Q: What does DFT-r2SCAN give for monoclinic lithium uranate (C2/m, monoclinic)?
A: The Debye mean of the sound speeds is 2.63 km/s, the highest sound speed in any direction is 7.12 km/s, the lowest sound speed in any direction is 1.60 km/s, the acoustic impedance of a polycrystal is 26.3 MRayl and the least lattice thermal conductivity at 300 K by Cahill's model is 0.89 W/(m K).

Task: estimate the DFT-r2SCAN result for cubic LuNaSi (F-43m, cubic).
Answer: Debye mean of the sound speeds 2.76 km/s, highest sound speed in any direction 4.45 km/s, lowest sound speed in any direction 2.35 km/s, acoustic impedance of a polycrystal 20.9 MRayl and least lattice thermal conductivity at 300 K by Cahill's model 0.56 W/(m K)

Task: estimate the DFT-r2SCAN result for tetragonal Ca3F16Li8Mg (P4/nmm, tetragonal).
Answer: Debye mean of the sound speeds 4.28 km/s, highest sound speed in any direction 7.72 km/s, lowest sound speed in any direction 3.60 km/s, acoustic impedance of a polycrystal 19.8 MRayl and least lattice thermal conductivity at 300 K by Cahill's model 1.37 W/(m K)